At the PET-OMat-S (machine-learned potential) level, MnCo (Amm2, orthorhombic) shows a conventional cell volume (Z = 2) of 41.51 Å³ and a volume per atom of 10.38 Å³.
According to r2SCAN+rVV10, Rb<sub>4</sub>C<sub>12</sub>(CN<sub>2</sub>) (P2/m, monoclinic) has a conventional cell volume (Z = 1) of 298.3 Å³.
According to HSE06, AlIn<sub>2</sub>GaP<sub>3</sub>Sb (Pm, monoclinic) has a conventional cell volume (8 atoms) of 200.5 Å³.
According to PBE, MgBeCl<sub>4</sub> (I-4, tetragonal) has a conventional cell volume (12 atoms) of 325.9 Å³ and a volume per atom of 27.16 Å³.
According to GFN1-xTB (tight binding), rock-salt PbSe (Fm-3m) has a conventional cell volume of 208.3 Å³ and a number of formula units Z of 4.
At the r2SCAN level, AgMg<sub>2</sub>F<sub>5</sub> (Cmcm, orthorhombic) shows a conventional cell volume of 395.5 Å³ and a number of formula units Z of 4.
At the PBEsol level, Cs<sub>2</sub>RbI<sub>3</sub>Br<sub>6</sub> (C2/m, monoclinic) shows a conventional cell volume (Z = 2) of 909.7 Å³.
According to PBEsol, Y<sub>3</sub>Au<sub>3</sub>Ag<sub>3</sub>In<sub>2</sub>Ga (Imm2, orthorhombic) has a conventional cell volume (24 atoms) of 477.0 Å³ and a volume per atom of 19.87 Å³.
According to r2SCAN, BeTe (F-43m, cubic) has a conventional cell volume (8 atoms) of 181.1 Å³ and a volume per atom of 22.64 Å³.
At the r2SCAN level, WFe<sub>3</sub>Si<sub>2</sub> (P4/mmm, tetragonal) shows a conventional cell volume (6 atoms) of 66.43 Å³.
At the PET-OMat-S (machine-learned potential) level, Ca<sub>3</sub>Au (Pnma, orthorhombic) shows a conventional cell volume (16 atoms) of 528.0 Å³ and a volume per atom of 33.00 Å³.
According to r2SCAN, NbMo<sub>2</sub>B<sub>4</sub> (Immm, orthorhombic) has a conventional cell volume (Z = 2) of 137.6 Å³.
According to r2SCAN, reidite (ZrSiO<sub>4</sub>) (I4<sub>1</sub>/a, tetragonal) has a conventional cell volume of 235.7 Å³ and a number of formula units Z of 4.
At the HSE06 level, Ti<sub>4</sub>GaGe (P-6m2, hexagonal) shows a conventional cell volume (Z = 1) of 93.96 Å³.
According to r2SCAN, CoPd<sub>2</sub>IrGe<sub>8</sub> (C2, monoclinic) has a conventional cell volume of 389.9 Å³ and a number of formula units Z of 2.
According to EAM (force field), Al (P4132) has a conventional cell volume (20 atoms) of 345.8 Å³.